Simulation summary

Hf2Cu2Ga3 (space group Cmcm, orthorhombic) by DFT-r2SCAN → mean imaginary part of the interband dielectric function from 800 to 2500 nm 37
Sc2MgRh4Zn (space group R-3m, rhombohedral) by DFT-r2SCAN → mean imaginary part of the interband dielectric function from 800 to 2500 nm 31